{"compound": "monoclinic ordered Cs0.5Rb0.5AuTeSe2", "space_group": "C2, monoclinic", "system": "uniaxial strain ∥ [100]: +0.5%", "method": "HSE06", "computed E_gap [eV]": 1.75}
{"compound": "melt-quenched amorphous Si0.7Sr0.21Al0.09O0.681N0.709", "method": "r²SCAN+rVV10", "remark": "a learned potential made the glass", "mass per unit volume [g cm⁻³]": 3.227, "Young's modulus [GPa]": 118.867, "mean coordination of the cations": 4.627, "mean bond distance [Å]": 2.024, "formation energy [eV/atom]": -2.072}
{"compound": "monoclinic TaNb2Se6H3", "space_group": "Cm, monoclinic", "method": "rVV10", "formation enthalpy [eV/atom]": -0.70}
{"compound": "ErAuIn", "space_group": "P-62m", "method": "r2SCAN", "CIELAB lightness": 80, "a*": -3, "CIELAB b*": 10, "metric chroma C*_ab": 10}
{"compound": "monoclinic C13H18N2O4", "space_group": "Cc, monoclinic", "method": "r²SCAN+rVV10", "modulus of rigidity (G) [GPa]": 4.4, "Young's modulus [GPa]": 11.7, "ν": 0.34, "crystal density [g cm⁻³]": 1.36, "bulk modulus (K) [GPa]": 11.3, "universal elastic anisotropy index": 4.6}
{"compound": "tetragonal BaAuAlSn2 intermetallic", "space_group": "I4mm, tetragonal", "method": "r2SCAN", "Sn 5s electron count per atom (filled states)": 1.6, "Sn 5s-band center vs. E_F (occupied states) [eV]": -7.12, "Sn 5p electron count per atom (filled states)": 2.9, "Sn 5p-band center vs. E_F (occupied states) [eV]": -2.91}
{"compound": "tetragonal RbTlBr2 (rubidium thallium bromide)", "space_group": "P4/mmm, tetragonal", "method": "r²SCAN+rVV10", "electron DOS mass m_de [mₑ]": 0.27, "effective conduction band density of states (300 K) [cm^-3]": 3.5e+18, "gap to the next-higher conduction band [eV]": 1.34, "hole eff. mass [mₑ]": 0.49, "m_h* (DOS) [mₑ]": 0.46, "VB effective density of states at room temperature [cm^-3]": 7.7e+18}
{"compound": "rhombohedral Ti2Cu2Be15 intermetallic", "space_group": "R-3m, rhombohedral", "method": "r2SCAN", "compression modulus [GPa]": 136}
{"compound": "monoclinic Lu3CO2 (100) surface", "space_group": "C2/c, monoclinic", "method": "r2SCAN", "surface energy per unit area [J/m2]": 1.49}
{"compound": "monoclinic La6P2NS3", "space_group": "C2/m, monoclinic", "method": "r²SCAN+rVV10", "minimum lanthanum–nitrogen bond distance d_min [Å]": 2.68, "minimum lanthanum–phosphorus bond distance d_min [Å]": 2.90, "minimum lanthanum–sulfur bond distance d_min [Å]": 2.92}
{"compound": "orthorhombic Pb6CdTeO10 (011) surface", "space_group": "C2221, orthorhombic", "system": "terminated by 2 Pb (out of Pb2O2), with 2 O (out of Pb2O2) and PbO beneath", "method": "r2SCAN", "energy of occupied surface states above the valence band maximum [eV]": 0.14, "isotropic surface stress f (tensile positive) [N/m]": 0.2}
{"compound": "Bi2ZnSnO6", "space_group": "P21/c", "method": "HSE06", "computed direct band gap [eV]": 4.13, "computed band-gap energy (incl. SOC) [eV]": 3.52, "computed lowest direct energy gap with spin–orbit effects [eV]": 3.62}
{"compound": "rhombohedral TeSe2", "space_group": "R-3m, rhombohedral", "system": "Se self-interstitial (Se(i))", "method": "HSE06", "double donor level (2+/+) above E_v [eV]": 0.41, "double donor level (2+/+) below E_c [eV]": 0.00, "donor level (+/0) above E_v [eV]": 0.41, "donor level (+/0) below E_c [eV]": 0.00}
{"compound": "orthorhombic RhSbSe", "space_group": "Pmn21, orthorhombic", "method": "r2SCAN", "real part of the dielectric constant at a wavelength of 633 nm": 20, "ε″(633 nm)": 19}
{"compound": "β-Ga2O3", "space_group": "C2/m", "measured": "linear thermal expansion coefficient = 7 10⁻⁶/K", "method": "r2SCAN", "r2SCAN full-QHA average linear CTE at room temperature [10⁻⁶/K]": 5.4, "proportion of the positive part of the thermal expansion coefficient α at room temperature cancelled by phonons with Grüneisen parameter γ < 0, from the r2SCAN functional [%]": 4, "lowest linear thermal expansion coefficient in any direction at room temperature (r2SCAN) [10⁻⁶/K]": 3.8, "maximum directional CTE α_max (r2SCAN, 300 K) [10⁻⁶/K]": 6.2}
{"compound": "cubic NiGe2 (nickel germanide)", "space_group": "Fm-3m, cubic", "method": "AM05", "average volume per atom [Å³/atom]": 15.2}
{"compound": "CaSb10O10S6", "space_group": "C2/c", "system": "O on S's site, site 8f at 0.17 0.07 0.31", "method": "DD-RSH-CAM", "remark": "The perfect crystal gains by a distortion that a defect or a carrier set off in another calculation, so it is probably unstable at 0 K, and these numbers are for the undistorted form", "donor level (+/0) above E_v [eV]": 0.62, "donor level (+/0) below E_c [eV]": 2.27}
{"compound": "orthorhombic La2CuSbS5", "space_group": "Cmc21, orthorhombic", "method": "r2SCAN", "size of the Sb NMR quadrupolar coupling C_Q [MHz]": 63.7, "Sb NQR frequency ν_NQR (highest line) [MHz]": 18.1}
{"compound": "tetragonal Cd3SSe2", "space_group": "I-4m2, tetragonal", "method": "r2SCAN", "formation enthalpy [eV/atom]": -0.78}
{"compound": "Ta2V3Ge", "space_group": "P63/mmc", "method": "Eliashberg theory (on r²SCAN's linear response, with PBEsol's spin-orbit correction)", "Sommerfeld constant from r2SCAN with any spin-orbit coupling correction included [mJ/(mol K²)]": 30.53, "superconducting transition temperature from anisotropic Eliashberg theory in r2SCAN, including any correction for spin-orbit coupling [K]": 12.1, "electron-phonon coupling constant λ": 0.99, "T_c (iso. Eliashberg, r2SCAN, incl. any SOC correction) [K]": 12.1, "spread of the SC gap Δ(k) over the FS (r2SCAN, incl. any SOC correction) [%]": 27, "r2SCAN London penetration depth λ_L in the clean limit, including any SOC correction [nm]": 95}
{"compound": "cubic BaLaIn4 intermetallic", "space_group": "F-43m, cubic", "method": "r2SCAN", "interband imaginary permittivity ε″ at 3 eV": 16, "interband imaginary permittivity ε″ at 5 eV": 4.5}
{"compound": "VSn3SSe7", "space_group": "Cm", "method": "r²SCAN+D3(BJ)", "computed E_gap [eV]": 0.00}
{"compound": "film of Rh(001) on La2SiO5(−101)", "method": "r²SCAN+rVV10", "remark": "this method failed a lab check: a work of adhesion's change between two substrates", "ideal work of separation [J/m2]": 1.39, "W_adh (upper limit 2 × metal surface energy) [J/m2]": 1.39, "equilibrium wetting angle θ_eq [deg]": 123}
{"compound": "ZrVS3Se", "space_group": "Pm", "system": "+1.5% uniaxial strain along [010], other dimensions held", "method": "r²SCAN+rVV10", "near-Fermi-level density of states (DOS, window half-width ≈ 0.2 eV) [states/eV per atom]": 0.314, "spin polarisation near the Fermi level [%]": 81.72, "highest spin magnetic moment among all atomic sites [μ_B]": 1.315}
{"compound": "monoclinic K4H2O2BrCl", "space_group": "Pm, monoclinic", "method": "SevenNet-l3i5 (machine-learned potential)", "remark": "without LO-TO splitting", "highest optical phonon frequency at Γ [cm⁻¹]": 3648}
{"compound": "beta-GaSe", "method": "r²SCAN+D4", "net magnetic moment μ [μ_B/atom]": 0.00}
{"compound": "monoclinic CuNiF4 (copper nickel fluoride)", "space_group": "P21/c, monoclinic", "method": "r²SCAN+U", "formation enthalpy [eV/atom]": -2.07}
{"compound": "tetragonal PtCrSnO6 (platinum chromium tin oxide)", "space_group": "P42nm, tetragonal", "method": "r2SCAN", "stiffness coefficient c11 [GPa]": 286, "stiffness coefficient c12 [GPa]": 216, "stiffness coefficient c13 [GPa]": 169, "stiffness coefficient c33 [GPa]": 487, "stiffness coefficient c44 [GPa]": 93.5, "stiffness coefficient c66 [GPa]": 217}
{"compound": "AgP15", "space_group": "P-1", "method": "r²SCAN+rVV10", "stiffness coefficient c45 [GPa]": 2.4, "stiffness coefficient c46 [GPa]": -3.2, "stiffness coefficient c56 [GPa]": -2.3}
{"compound": "trigonal RbAg3Cd(CN)6", "space_group": "P312, trigonal", "method": "HSE06", "electronic dielectric constant": 2.65, "refractive index": 1.63, "Δn": 0.068, "normal-incidence reflectivity from ε_∞": 0.057, "electronic polarizability α_e [Å³ per formula unit]": 30.3}
{"compound": "triclinic TlMnBr4 (thallium manganese bromide)", "space_group": "P-1, triclinic", "method": "r²SCAN+U+rVV10", "net magnetic moment μ [μ_B/atom]": 0.00}
{"compound": "A15 Mo3Os", "method": "r2SCAN", "compression modulus [GPa]": 306}